Q: What does r²SCAN give for Al₂ZrHf₂ (P4/mbm, #127)?
A: The K0 is 118 GPa.